Computed values

* monoclinic strontium iron fluoride SrFeF₅ [Cm]: r2SCAN+U distance to the next conduction band of its spin 0.02 eV, hole mass 41 m_e, hole density of states mass 21 m_e, effective density of valence states at 300 K 2.3e+21 per cm³, distance to the next valence band of its spin 0.69 eV